Ag4 Hf1 Y1 [Cmmm] was studied in DFT (PBEsol), where its longitudinal speed of sound in a polycrystal equals 4.059 km/s, its transverse speed of sound in a polycrystal equals 2.018 km/s and its elastic Debye temperature equals 252.0 K. Within PET-OMAD-S (machine-learned potential), AuBiAs [P213] is found to have a longitudinal speed of sound in a polycrystal of 3.158 km/s, a transverse speed of sound in a polycrystal of 1.397 km/s and an elastic Debye temperature of 163.8 K.